| Crystal | Symmetry | Functional | Result |
|---|---|---|---|
| NiPdSi2 | P21/m | MACE-MPA-0 (machine-learned potential) | cell volume V 107.1 Å³; number of formula units Z 2 |
| CaMgNiH4 | P213 | DFT-r2SCAN | volume of the conventional unit cell (28 atoms) 300.4 Å³; volume per atom 10.73 Å³ |
| Pd2BeZn | P4/mmm | DFT-r2SCAN | cell volume (Z = 1) 50.24 Å³ |
| B2 MgAg | Pm-3m | optB88-vdW | unit cell volume (2 atoms) 36.66 Å³ |